Computed values

compound; functional; result
thortveitite-type In2Si2O7; vdW-DF3-opt1; "volume of the conventional unit cell 264.7 Å³; number of formula units Z 2"
antipolar orthorhombic HfO2; PBEsol; "volume of the unit cell 271.3 Å³; number of atoms in the cell 24; volume per atom 11.31 Å³"